First-principles data

Q: What does r2SCAN+rVV10 shifted to the HSE06 gap give for C13H14O3 [P-1]?
A: The refractive index at long wavelengths is 1.73, the electronic permittivity is 2.99, the refractive index at 589 nm is 1.77, the birefringence at long wavelengths is 0.239, the birefringence at 589 nm is 0.268 and the Abbe number is 24.